crystal  symmetry  method  average volume per atom [Å3/atom]
Ba3Fe2CuO8 (barium iron copper oxide)  Pmmm, orthorhombic  CHGNet 0.3.0 (machine-learned potential)  14.0